First-principles data

| Formula | Symmetry | Functional | Result |
|---|---|---|---|
| Mo<sub>5</sub>CuAl<sub>2</sub> | P-4m2, #115 | DFT (r2SCAN) | conventional cell volume (Z = 1) 119.7 Å³ |
| Zr<sub>2</sub>VAuN | P4/mmm, #123 | MACE-MPA-0 (machine-learned potential) | conventional cell volume 79.15 Å³; number of formula units Z 1 |
| ordered NbAs<sub>0.5</sub>P<sub>0.5</sub> | Cm, #8 | PET-OMat-S (machine-learned potential) | conventional cell volume 408.1 Å³; number of atoms in the cell 24 |
| Te<sub>3</sub>SeO<sub>8</sub> | P-1, #2 | r2SCAN+rVV10 | conventional cell volume 349.4 Å³; number of atoms in the cell 24; volume per atom 14.56 Å³ |
| CoPt2NiAl4 | Pm | DFT (r2SCAN) | conventional cell volume (8 atoms) 105.5 Å³ |
| Mg<sub>4</sub>Ta<sub>2</sub>O<sub>9</sub> | P6<sub>3</sub>/m, #176 | DFT (r2SCAN) | conventional cell volume (30 atoms) 332.3 Å³ |
| Mn2Ag3Ni3 | P-4m2 | MACE-MPA-0 (machine-learned potential) | conventional cell volume (Z = 1) 115.1 Å³ |
| Al(IO3)3 | P63 | DFT (r2SCAN) | conventional cell volume 369.7 Å³; number of formula units Z 2 |